{"formula": "K2ZnF4", "sg": "I4/mmm", "xc": "r²SCAN", "density [g/cm³]": 3.41, "energy above competing phases [meV/atom]": -5, "cohesive energy [eV/atom]": 3.83}
{"formula": "FePdF5", "sg": "P-1", "xc": "r²SCAN", "density [g/cm³]": 4.78, "cohesive energy [eV/atom]": 3.95}
{"formula": "Y2MnS4", "sg": "Cmc21", "xc": "r2SCAN+rVV10", "density [g/cm³]": 4.02, "energy above competing phases [meV/atom]": 25, "cohesive energy [eV/atom]": 5.52, "lab value": "density 3.94 g/cm³ (MnY2S4 type)"}
{"formula": "LiMgAgSn", "sg": "F-43m", "xc": "r²SCAN", "density [g/cm³]": 5.73, "cohesive energy [eV/atom]": 2.60, "states at Fermi level [per eV per atom]": 0.162}